First-principles data

Formula, Space group, System, Method, Remark, Result
U(BH4)4, Cmcm, "(100) surface, ending in 2 H over H, B, H (out of 3 H) and 2 H, from the bulk band edges", r2SCAN+rVV10, -, surface ionization potential (IP) 7.64 eV
YMg14Ga intermetallic, "P-6m2, no. 187", -, DFT (r2SCAN), -, orbital-resolved DOS at E_F for Y 4d (eV⁻¹ per Y atom) 2.08; orbital-resolved DOS at E_F for Ga 4s (eV⁻¹ per Ga atom) 0.071; orbital-resolved DOS at E_F for Ga 4p (eV⁻¹ per Ga atom) 0.72
non-crystalline Ge–Te (13 at.% Ge and 87 at.% Te), -, -, r2SCAN with HSE06's shift, a learned potential made the glass, refractive index at 1550 nm 4.818
HfCoZnAl intermetallic, "F-43m, no. 216", -, DFT (r2SCAN), -, mean atomic volume 14.6 Å3/atom